DFT-r2SCAN gives Mg2Rh5InSi2 (P4/mbm) a density of states at the Fermi level of 0.29 per eV per atom.